First-principles data

At the r2SCAN meta-GGA level, MnCo10B3 [Fm-3m] shows a nearest-neighbour Co–B distance of 2.03 angstrom and a nearest-neighbour Mn–Co distance of 2.37 angstrom.
At the r2SCAN meta-GGA level, MgPdCuSn [F-43m] shows a nearest-neighbour Cu–Sn distance of 2.77 angstrom, a nearest-neighbour Mg–Pd distance of 2.77 angstrom and a nearest-neighbour Pd–Sn distance of 2.77 angstrom.
At the r2SCAN meta-GGA level, LaYCuSi3 [Fmmm] shows a number of 5d electrons per lanthanum atom in filled states of 2.4, a mean energy of the filled lanthanum 5d states measured from the Fermi level of -2.60 eV, a number of 4f electrons per lanthanum atom in filled states of 0.2, a mean energy of the filled lanthanum 4f states measured from the Fermi level of -2.15 eV, a number of 4d electrons per yttrium atom in filled states of 2.1 and a mean energy of the filled yttrium 4d states measured from the Fermi level of -2.29 eV.
According to HSE06 hybrid DFT, CdPbSe2 [P4/mmm] has a volume of 26.3 A^3/atom.